Computed values

half-Heusler LuNiBi (temp. 300 K) was studied in r²SCAN, where its lattice thermal conductivity (kL) equals 13 W/(m K), its isotopically pure κph equals 13 W/(m K), its κ_lat (grain size 100 nm) equals 7.5 W/(m K), its thermal diffusivity due to phonons equals 7.0 mm²/s, its CV equals 1.88 MJ/(m³ K) and its heat-capacity-weighted mean anharmonic linewidth relative to frequency (%) equals 0.79. Within GGA-PBEsol, Cs4IrS4 [C2/m] (remark: not the ground state) is found to have a ⟨dNN⟩ for S of 2.298 Å. Within HSE06 + spin-orbit coupling, electron transport in Li2BaCd2Ge2 [R-3m, rhombohedral] is found to have a thermoelectric power at 300 K and a carrier density of 1e+18 cm⁻³ of -13 μV/K, a thermoelectric power at 300 K and a carrier density of 1e+19 cm⁻³ of -13 μV/K, a thermoelectric power at 300 K and a carrier density of 1e+20 cm⁻³ of -13 μV/K and a thermoelectric power at 300 K and a carrier density of 1e+21 cm⁻³ of -7 μV/K. Within r2SCAN+rVV10, a cubic SrPd2(111)/cubic ZrIr3(111) junction is found to have an ideal work of separation of 3.14 J m⁻², a minimum distance across the interface d_min of 2.68 Å and a contact potential difference V_CPD of -1.92 eV. HfV2N [P4/nmm, tetragonal] was studied in r2SCAN+SOC, where its theoretical E_gap equals 0.0 eV. Within r²SCAN, Mn2Co4GaGe [R-3m, rhombohedral] is found to have a density of states at the Fermi level of 0.44 per eV per atom. TiSiO4 [Pmmm] (-2% biaxial strain in the (001) plane) was studied in HSE, where its theoretical Eg^dir equals 2.912 eV. Within r²SCAN, BaPd4SnP2 [P4/mmm, tetragonal] is found to have a principal EFG component Vzz at the Ba site of -7.73 ×10²¹ V/m², an electric field gradient asymmetry η at the barium nucleus of 0.00, a magnitude of CQ(Ba) of 44.1 MHz, a highest nuclear quadrupole resonance frequency of barium of 22.1 MHz, a principal EFG component Vzz at the Sn site of -4.65 ×10²¹ V/m² and an electric field gradient asymmetry η at the tin nucleus of 0.00.